According to HSE12s, Mo substituting for Pd (site 1 of 2) in PtPd4Se8 in R-3m (25% Mo) has an electronic DOS in a window of about ±0.4 eV centered on the Fermi energy of 0.366 states/eV per atom.
At the r2SCAN+SOC level, La2Au2AlInGa4 in Pmm2 (1 + 1 superlattice) shows an electronic DOS in a window of about ±0.4 eV centered on the Fermi energy of 0.278 states/eV per atom.
At the AM05 level, Ru4NiPdAl4 in Amm2 shows an electronic DOS in a window of about ±0.4 eV centered on the Fermi energy of 1.039 states/eV per atom.
At the vdW-DF3-opt1 level, SrPtIn in P2$_{1}$3 shows an electronic DOS in a window of about ±0.4 eV centered on the Fermi energy of 0.499 states/eV per atom.
According to rev-vdW-DF2, WSnS4 in Cm has an electronic DOS in a window of about ±0.4 eV centered on the Fermi energy of 0.383 states/eV per atom.
At the HSEsol level, Cu7Si in Fm-3m shows an electronic DOS in a window of about ±0.4 eV centered on the Fermi energy of 0.187 states/eV per atom.
At the optB88-vdW level, Pb$_{2}$Sn$_{2}$MgCdTe$_{6}$ in C2 shows an electronic DOS in a window of about ±0.4 eV centered on the Fermi energy of 0.139 states/eV per atom.
At the r²SCAN level, Sc$_{2}$NbVSi$_{2}$ in P$\bar{4}$m2 shows an electronic DOS in a window of about ±0.4 eV centered on the Fermi energy of 0.600 states/eV per atom, a near-E$_{F}$ spin polarization of 9.61 %, a maximum phonon frequency at Γ (simulation cell) of 364.8 1/cm and a ΔE$_{mix}$ vs. P4/nmm ScNbSi and P4/nmm ScVSi of -3.667 meV per atom.
According to r2SCAN+rVV10, Sc$_{5}$Ru in P$\bar{1}$ has an electronic DOS in a window of about ±0.4 eV centered on the Fermi energy of 1.086 states/eV per atom.
According to r²SCAN, Ta$_{3}$Nb in P4/mmm has an electronic DOS in a window of about ±0.4 eV centered on the Fermi energy of 1.279 states/eV per atom.
At the MS-B86bl level, Nb$_{5}$RuGe$_{2}$ in P$\bar{4}$m2 shows an electronic DOS in a window of about ±0.4 eV centered on the Fermi energy of 0.520 states/eV per atom.
At the vdW-DF3-opt1 level, a gallium-for-aluminum substitution in ScAgZnAl in F$\bar{4}$3m (1/8 substitution) shows an electronic DOS in a window of about ±0.4 eV centered on the Fermi energy of 0.325 states/eV per atom.
At the r²SCAN level, Zr$_{4}$Sc$_{2}$C$_{3}$ in C2/m shows an electronic DOS in a window of about ±0.4 eV centered on the Fermi energy of 0.583 states/eV per atom, a maximum phonon frequency at Γ (simulation cell) of 568.5 1/cm and a ΔE$_{mix}$ vs. R$\bar{3}$m Sc$_{2}$C and R$\bar{3}$m Zr$_{2}$C of 0.573 meV per atom.
According to PBEsol, a tungsten-for-vanadium substitution in Ti$_{3}$VC$_{2}$ in P6$_{3}$/mmc (1/8 substitution) (remark: doubtful: the cells may differ in a second way, such as a distortion that only some of them made, so their differences needn't come from the stated change) has an electronic DOS in a window of about ±0.4 eV centered on the Fermi energy of 0.707 states/eV per atom.
According to rev-vdW-DF2, URuB$_{4}$ in Cmmm (uniaxial strain ∥ [001]: +3%) has an electronic DOS in a window of about ±0.4 eV centered on the Fermi energy of 1.008 states/eV per atom.
According to LDA, TaCr2 in Fd-3m has an electronic DOS in a window of about ±0.4 eV centered on the Fermi energy of 1.089 states/eV per atom.